Formula; Space group; Method; Result
Cu3CrSe4; P-43m; r2SCAN meta-GGA; "energy above the hull (EAH) 45 meV/atom; energy of cohesion 3.54 eV atom⁻¹; density of states at the Fermi level 0.29 per eV per atom; γ_bare 5.52 mJ/(mol K²); crystallographic density Dx 5.29 g/cm³"
La5Sb4S; I4/m; r²SCAN+rVV10; "energy above the hull (EAH) 22 meV/atom; energy of cohesion 5.23 eV atom⁻¹; density of states at the Fermi level 0.26 per eV per atom; γ_bare 6.1 mJ/(mol K²); crystallographic density Dx 6.12 g/cm³; SOC-corrected formation energy -1.691 eV atom⁻¹"
orthorhombic Al2Ag10Ca; #69; r2SCAN meta-GGA; "energy above the hull (EAH) 21 meV/atom; energy of cohesion 3.03 eV atom⁻¹; density of states at the Fermi level 0.28 per eV per atom; γ_bare 8.6 mJ/(mol K²); crystallographic density Dx 8.15 g/cm³"
rhombohedral Mn17S18; #166; r2SCAN meta-GGA; "energy above the hull (EAH) 41 meV/atom; energy of cohesion 4.14 eV atom⁻¹; density of states at the Fermi level 0.41 per eV per atom; γ_bare 34.3 mJ/(mol K²); crystallographic density Dx 4.18 g/cm³"
monoclinic AuRh2Y6Te3; #12; r²SCAN+rVV10; "energy above the hull (EAH) 81 meV/atom; energy of cohesion 5.26 eV atom⁻¹; density of states at the Fermi level 0.48 per eV per atom; γ_bare 13.4 mJ/(mol K²); crystallographic density Dx 6.84 g/cm³; SOC-corrected formation energy -1.172 eV atom⁻¹"
Cu5AuZnGa2; Cmc21; r2SCAN meta-GGA; "energy above the hull (EAH) 82 meV/atom; energy of cohesion 3.40 eV atom⁻¹; density of states at the Fermi level 0.27 per eV per atom; γ_bare 5.85 mJ/(mol K²); crystallographic density Dx 9.74 g/cm³; SOC-corrected formation energy -0.062 eV atom⁻¹"
tetragonal Zn2EuGe2; #139; r2SCAN meta-GGA; "energy above the hull (EAH) 6 meV/atom; energy of cohesion 3.02 eV atom⁻¹; density of states at the Fermi level 0.29 per eV per atom; γ_bare 3.45 mJ/(mol K²); crystallographic density Dx 7.28 g/cm³"
monoclinic Al3Ni2MgLa2; #8; r2SCAN meta-GGA; "energy above the hull (EAH) 46 meV/atom; energy of cohesion 4.19 eV atom⁻¹; density of states at the Fermi level 0.77 per eV per atom; γ_bare 14.56 mJ/(mol K²); crystallographic density Dx 5.12 g/cm³"